r²SCAN+rVV10 gives monoclinic In4Bi5 [C2/m] a ΔE_hull of 82 meV per atom, an E_coh per atom of 2.54 eV/atom, a DOS(EF) of 0.54 per eV per atom, a bare Sommerfeld coefficient of 11.52 mJ/(mol K²), a mass per unit volume of 9.01 g/cm3 and an energy of formation including the spin-orbit interaction of 0.041 eV/atom.
r²SCAN+rVV10 predicts that amorphous Ta0.77Si0.23O2.39 (remark: a learned potential made the glass) has a S_vib at room temperature of 2.31 k_B per atom and a zero point energy EZP of 78.3 meV per atom.
GGA-PBEsol predicts that cubic CaHg3F8 [Pm-3m] has a one-third of the trace of the high-frequency dielectric tensor of 3.361, a directionally averaged linear coefficient of thermal expansion (CTE) at room temperature of 21.81 10⁻⁶/K, a Cp at room temperature of 287.2 J/(mol K), a standard entropy at 298.15 K of 376.4 J/(mol K), a zero-frequency electronic refractive index (directional average) of 1.833 and a signed birefringence (nε − nω) of 0.000.
r²SCAN+U predicts that triclinic Ca5FeSi6O18 [P-1] has an isochoric heat capacity CV at T = 50 K of 63 J/(mol K), an isochoric heat capacity CV at T = 100 K of 201 J/(mol K), an isochoric heat capacity CV at T = 200 K of 396 J/(mol K), an isochoric heat capacity CV at T = 298 K of 510 J/(mol K), an isochoric heat capacity CV at T = 600 K of 660 J/(mol K) and an isochoric heat capacity CV at T = 1000 K of 711 J/(mol K).